formula & symmetry & method & result \\
\hline
monoclinic HgMg2Te4Zn & Cm, monoclinic & vdW-DF-cx & unit-cell volume 531.8 Å³; number of formula units Z 2 \\
La2CoIr3B4C2 & P42/nnm & MACE-MPA-0 (machine-learned potential) & volume of the unit cell 307.5 Å³; number of formula units Z 2 \\
monoclinic Cd2Ge2NSb3 & C2, monoclinic & r²SCAN & volume of the unit cell 411.8 Å³; number of atoms in the cell 16; volume per atom 25.74 Å³ \\
tetragonal O3SnSr & I4/mcm, tetragonal & GGA-PBEsol & cell volume 275.5 Å³; number of formula units Z 4; volume per atom 13.77 Å³ \\
orthorhombic CrGe2Se3 & Immm, orthorhombic & GGA-PBEsol & volume of the conventional unit cell (Z = 2) 242.9 Å³ \\
tetragonal Cd5OTe4 & I-4m2, tetragonal & PET-OMAD-S (machine-learned potential) & conventional cell volume (20 atoms) 586.4 Å³ \\
orthorhombic Ba2O5Tl2 & Ima2, orthorhombic & r²SCAN & cell volume 657.6 Å³; number of atoms in the cell 36; volume per atom 18.27 Å³ \\
orthorhombic O4PbSi & P222_1, orthorhombic & MACE-MPA-0 (machine-learned potential) & unit-cell volume 227.5 Å³; number of formula units Z 2; volume per atom 18.96 Å³ \\
monoclinic Ba3Hg2P4 & C2/m, monoclinic & r²SCAN & cell volume V (18 atoms) 501.3 Å³ \\
tetragonal MoNb9 & P4/mmm, tetragonal & GGA-PBEsol & cell volume 171.8 Å³; number of formula units Z 1 \\
hexagonal diamond Si & P63/mmc & PET-OMAD-S (machine-learned potential) & unit cell volume 80.12 Å³; number of atoms in the cell 4 \\
Mg2Zn2S3Se & Cmm2 & HSE & cell volume 354.1 Å³; number of atoms in the cell 16 \\
monoclinic AuGa2InLa & C2, monoclinic & SevenNet-0 (machine-learned potential) & unit cell volume (Z = 2) 226.3 Å³; volume per atom 22.63 Å³ \\
rock-salt SY & - & LAK & cell volume (Z = 4) 174.2 Å³; volume per atom 21.77 Å³ \\
rhombohedral CSiTaTi & R3m, rhombohedral & SevenNet-0 (machine-learned potential) & unit cell volume (hexagonal axes, Z = 3) 161.0 Å³ \\
cubic BaKNaSn & F-43m, cubic & r²SCAN & cell volume V (Z = 4) 570.9 Å³; volume per atom 35.68 Å³ \\